ZnGeAs2 (P-4m2, #115) was studied in DFT-r2SCAN, where its Zn 3d partial density of states at the Fermi level per eV per Zn atom equals 0.003, its Ge 4s partial density of states at the Fermi level per eV per Ge atom equals 0.007, its Ge 4p partial density of states at the Fermi level per eV per Ge atom equals 0.005, its As 4s partial density of states at the Fermi level per eV per As atom equals 0.002 and its As 4p partial density of states at the Fermi level per eV per As atom equals 0.037. Fr2RaSrBi2 (Pmc21, #26) was studied in r²SCAN+rVV10, where its bulk modulus B equals 18 GPa. Tm(10-11)/Cs2GeF6(111), coincidence cell 4 was studied in r²SCAN+rVV10 (remark: this method failed a lab check: work of separation), where its ideal work of separation (W_sep) equals 0.794 J/m^2. Within DFT-r2SCAN, TaMoIr6 (P-6m2, #187) is found to have a plasma frequency ω_p of 4.86 eV, an rms band velocity at the Fermi level of 5.54 ×10⁵ m/s, a resistivity–mean free path product (ρλ) of 12.3 ×10⁻¹⁶ Ω m², a lowest plasma frequency ω_p of 4.73 eV, an ω_p,max of 5.11 eV and a product of resistivity and electron mean free path along the most favourable axis of 11.1 ×10⁻¹⁶ Ω m².